formula; space group; case; functional; remark; result
TaPt; Pmma; (001) surface, 19.9 Å film; PET-OMAD-S (machine-learned potential); -; surface energy σ 2.45 J/m²
tetragonal SrO2(001) on a cubic PbSe(100) substrate; -; -; r²SCAN+rVV10; -; "ideal work of separation 0.42 J/m²; closest atomic contact across the interface 2.81 angstrom; interface dipole barrier -0.27 eV"
rhombohedral MgCdTeSe; R3m; selenium vacancy; DD-RSH-CAM; further charges may be stable; "charge-state transition level (2+/0) referenced to the VBM 1.06 eV; charge-state transition level (2+/0) under the CBM 1.29 eV; charge-state transition level (0/-) referenced to the VBM 2.31 eV; charge-state transition level (0/-) under the CBM 0.04 eV"
monoclinic Yb(HF)(BF4)2F; P2_1/m; -; DFT-r2SCAN; -; saturation magnetic polarisation Js 0.077 T